Q: What does PBE give for B<sub>3</sub>CFe<sub>16</sub>Nd<sub>4</sub> in P-6m2, hexagonal?
A: The unit cell volume is 320.4 Å³ and the number of formula units Z is 1.

Q: What does PET-OMat-S (machine-learned potential) give for MnAu<sub>6</sub>Cd<sub>2</sub> intermetallic in C2/m, monoclinic (remark: not the ground state)?
A: The unit cell volume is 327.5 Å³, the number of atoms in the cell is 18 and the volume per atom is 18.20 Å³.

Task: estimate the PBEsol result for palladium phosphide (Pd<sub>8</sub>P) in P-62m, hexagonal.
Answer: unit cell volume 130.2 Å³ and number of atoms in the cell 9

Q: What does MACE-MPA-0 (machine-learned potential) give for O<sub>3</sub>PdPt<sub>3</sub>Te in Pm, monoclinic (remark: doubtful: it relaxed to a cell whose proportions differ from the given one's by over 8%)?
A: The unit cell volume (8 atoms) is 124.6 Å³ and the volume per atom is 15.57 Å³.

Q: What does HSE06 give for Hf<sub>5</sub>Ni<sub>3</sub> intermetallic in P4/mmm, tetragonal?
A: The unit cell volume is 140.6 Å³ and the number of formula units Z is 1.

Q: What does HSE06 give for rubidium potassium zinc arsenide (RbKZn<sub>2</sub>As<sub>2</sub>) in P-3m1, trigonal?
A: The unit cell volume is 167.5 Å³, the number of formula units Z is 1 and the volume per atom is 27.92 Å³.

Task: estimate the PBEsol result for Zr<sub>4</sub>AuIn<sub>3</sub> intermetallic in P4/mmm, tetragonal.
Answer: unit cell volume 165.1 Å³, number of atoms in the cell 8 and volume per atom 20.64 Å³

Task: estimate the LDA result for strontium tungsten oxide (Sr<sub>2</sub>WO<sub>5</sub>) in C2/c, monoclinic.
Answer: unit cell volume (Z = 4) 449.4 Å³

Q: What does LDA give for TiW in P4/nmm?
A: The unit cell volume is 61.90 Å³ and the number of atoms in the cell is 4.

Task: estimate the PBEsol result for tantalum molybdenum ruthenium silicide (Ta<sub>2</sub>MoRu<sub>3</sub>Si<sub>3</sub>) in Amm2, orthorhombic.
Answer: unit cell volume (18 atoms) 256.0 Å³ and volume per atom 14.22 Å³

Task: estimate the HSE06 result for yttrium lutetium copper telluride (YLuCu<sub>2</sub>Te<sub>4</sub>) in P2/m, monoclinic.
Answer: unit cell volume 225.3 Å³ and number of atoms in the cell 8

Task: estimate the rev-vdW-DF2 result for CaPb2As2 in R-3m.
Answer: unit cell volume (hexagonal axes) 432.1 Å³ and number of atoms in the cell 15